Computed values

orthorhombic CoTiNiAl [No. 47] / PET-OMat-S (machine-learned potential) / unit-cell volume: 50.56 Å³ / number of formula units Z: 1